- InTeI (Pca2_1): HSE06+D3 volume of the conventional unit cell (12 atoms) 450.1 Å³
- NaFe2CrS4 (P3m1): r²SCAN cell volume 147.1 Å³, number of formula units Z 1
- KTlBiF6 (Pc): r²SCAN cell volume 605.9 Å³, number of formula units Z 4
- BaLuTe2 (P4/mmm): LAK unit cell volume 148.5 Å³, number of formula units Z 1